| crystal | symmetry | method | remark | result |
|---|---|---|---|---|
| CoCl2·H2O | Pna2_1, #33 | r2SCAN+U+rVV10 shifted to the HSE06 gap | - | na(589 nm) 1.79; refractive index for 589 nm light polarised parallel to the b-axis 1.76; c-axis refractive index at 589 nm 1.79 |
| hexagonal close-packed elemental ruthenium | - | DFT (PBEsol) | doubtful | mean carrier speed at the Fermi energy 6.596 10⁵ m/s |